Crystal	Space group	Method	Result
Ti₂ScB₄C	P6₃/mmc	DFT (r2SCAN)	lowest principal value of ρ_e-ph at room temperature from the r2SCAN functional 10.17 μΩ·cm
ZnZr₃O	Cmcm	DFT (r2SCAN)	lowest principal value of ρ_e-ph at room temperature from the r2SCAN functional 28.10 μΩ·cm
CuIrLa	Imma	DFT (r2SCAN)	lowest principal value of ρ_e-ph at room temperature from the r2SCAN functional 41.39 μΩ·cm; ratio of the largest to the smallest principal resistivity calculated with r2SCAN 1.31; r2SCAN electron-phonon resistivity at 77 K in the Ziman approximation 9.88 μΩ·cm; temperature coefficient of the phonon-limited resistivity at room temperature in r2SCAN 0.343 % per K; r2SCAN Drude scattering time τ at room temperature 9.8 fs; ħω_p (r²SCAN) 3.27 eV
DyCdGa	P-62m	DFT (r2SCAN)	lowest principal value of ρ_e-ph at room temperature from the r2SCAN functional 23.98 μΩ·cm; ratio of the largest to the smallest principal resistivity calculated with r2SCAN 3.27; r2SCAN electron-phonon resistivity at 77 K in the Ziman approximation 8.21 μΩ·cm; temperature coefficient of the phonon-limited resistivity at room temperature in r2SCAN 0.351 % per K; r2SCAN Drude scattering time τ at room temperature 36.2 fs; ħω_p (r²SCAN) 1.74 eV